Simulation summary

Ag1 Ga1 Mg2 S4 (space group #121), pair: Ag Mg / a learned potential / lowest two-atom swap energy from a machine-learned potential (MLIP-relaxed cells, no DFT relaxation) 0.58 eV / ΔE of the lowest-energy other atomic arrangement vs. the reference crystal by machine-learning force field (minimal cells, or any cell if clearly more stable than the reference, MLFF-relaxed and not DFT-relaxed) 17 meV atom⁻¹